Calculated properties

SnTe2S6 (C2/m), positive charge carriers (holes) by HSE06 with spin–orbit coupling → S (300 K, doping 1e+18 cm⁻³) 658 μV K⁻¹, S (300 K, doping 1e+19 cm⁻³) 460 μV K⁻¹, S (300 K, doping 1e+20 cm⁻³) 262 μV K⁻¹, S (300 K, doping 1e+21 cm⁻³) 81 μV K⁻¹